[PBE] Co-Au-In compound CoAuIn2 [Cmmm]: conventional cell volume (24 atoms) = 494.0 Å³
[PBEsol] beta-PbLi [Pm-3m]: conventional cell volume = 43.04 Å³, number of formula units Z = 1
[r²SCAN] ErYO4H2 [Pm]: conventional cell volume (8 atoms) = 86.48 Å³
[PBEsol] hafnium titanium oxide (Hf3TiO8) [P-43m]: conventional cell volume = 127.4 Å³, number of formula units Z = 1, volume per atom = 10.62 Å³
[r²SCAN] L12 AgCu3: conventional cell volume (4 atoms) = 51.91 Å³, volume per atom = 12.98 Å³
[PBE] Hf-Zr compound HfZr [P-6m2]: conventional cell volume = 45.94 Å³, number of formula units Z = 1
[PET-OMat-S (machine-learned potential)] hafnium iron gold silicide (HfFeAuSi2) [I-4m2]: conventional cell volume = 152.5 Å³, number of formula units Z = 2, volume per atom = 15.25 Å³
[r²SCAN] titanium palladium silicide (TiPdSi) [F-43m]: conventional cell volume (12 atoms) = 199.9 Å³
[HSEsol] sodium copper beryllium arsenide (Na2CuBe3As3) [Imm2]: conventional cell volume = 288.7 Å³, number of formula units Z = 2, volume per atom = 16.04 Å³
[PET-OMat-S (machine-learned potential)] Co-Ag-Sn compound Co3Ag3Sn2 [Pmm2]: conventional cell volume = 130.6 Å³, number of atoms in the cell = 8
[LDA] SnSiO4 [Cmmm]: conventional cell volume = 116.2 Å³, number of formula units Z = 2
[r2SCAN+rVV10] BiMg2VO6 [Cmcm]: conventional cell volume (Z = 4) = 523.2 Å³, volume per atom = 13.08 Å³
[SevenNet-0 (machine-learned potential)] Zr4HF3 [I-42m] (remark: doubtful: it relaxed to a cell whose proportions differ from the given one's by over 8%): conventional cell volume = 254.4 Å³, number of atoms in the cell = 16, volume per atom = 15.90 Å³
[PBE] MoCoSi4 [P4/mmm]: conventional cell volume (6 atoms) = 85.45 Å³
[PBEsol] Ga6In6AsP2Sb9 [P1]: conventional cell volume (Z = 1) = 705.8 Å³
[PBEsol] Au-Pt-Sn compound Au2PtSn [Fm-3m]: conventional cell volume = 283.3 Å³, number of atoms in the cell = 16
[EAM (force field)] Zr-Ti-Fe-Al compound ZrTi3Fe2Al6 [R3m] (remark: doubtful: it relaxed to a cell whose proportions differ from the given one's by over 8%): conventional cell volume (hexagonal axes, 36 atoms) = 583.1 Å³
[r2SCAN+rVV10] ytterbium yttrium chloride (YbYCl6) [C2]: conventional cell volume = 466.2 Å³, number of formula units Z = 2
[PBEsol] scandium aluminum nitride (ScAlN2) [R3m]: conventional cell volume (hexagonal axes) = 147.9 Å³, number of formula units Z = 3, volume per atom = 12.33 Å³
[r²SCAN] LaW2SbO9 [C2/c]: conventional cell volume = 1783 Å³, number of atoms in the cell = 104
[r²SCAN] La2Cu2AlInGa4 [Pmm2]: conventional cell volume = 198.9 Å³, number of formula units Z = 1
[SevenNet-0 (machine-learned potential)] Fe2Co7Si3 [Immm]: conventional cell volume = 263.4 Å³, number of formula units Z = 2, volume per atom = 10.97 Å³
[PBE] PtPdGeSi [Pm]: conventional cell volume = 128.8 Å³, number of atoms in the cell = 8
[SevenNet-0 (machine-learned potential)] Y2ScAlO6 [P4/mmm]: conventional cell volume (Z = 1) = 116.5 Å³, volume per atom = 11.65 Å³